First-principles data

HfLa2O4 (#227) | r2SCAN | unit-cell volume: 953.7 Å³ | number of atoms in the cell: 56 | volume per atom: 17.03 Å³
M-TaYO4 | PBEsol | unit-cell volume: 289.8 Å³ | number of atoms in the cell: 24
Pd3MgB (#62) | r2SCAN | unit-cell volume (20 atoms): 280.2 Å³
Ga3Al2As4Sb (R3m) | PET-OMat-S (machine-learned potential) | unit-cell volume (hexagonal axes, 30 atoms): 746.9 Å³
CdSbO2F (P21/m) | HSE06+D3 | unit-cell volume: 156.5 Å³ | number of atoms in the cell: 10 | volume per atom: 15.65 Å³
β-MnB | PBE | unit-cell volume: 66.69 Å³ | number of atoms in the cell: 8
Al2Ru3Mo (#123) | r2SCAN | unit-cell volume (6 atoms): 82.56 Å³
Zr2CaSrO6 (#123) | PBE+U | unit-cell volume: 143.1 Å³ | number of atoms in the cell: 10 | volume per atom: 14.31 Å³